| compound | space group | functional | flat-surface absorptance averaged over the solar spectrum [%] | LSPR quality factor −ε′/ε″ (λ = 633 nm) | R(633 nm) [%] | light transmittance τ_v of a layer of thickness 10 nm under daylight illumination [%] | polarization contrast in reflectance at 633 nm [points] | imaginary part of the interband dielectric function averaged over 800–2500 nm |
|---|---|---|---|---|---|---|---|---|
| CsRu2Sb2 | I4/mmm, No. 139 | r2SCAN meta-GGA | 58 | 0.00 | 43 | 27 | 1 | 10.0 |